Calculated properties

PBEsol, with the gap widened to HSE06's predicts that ZnGa2SiAs4 in I-42m (carriers: electrons) has an electronic dielectric constant with a scissor shift to the HSE06 band gap of 10.7 and a static dielectric constant with the band gap corrected to the HSE06 value of 12.6.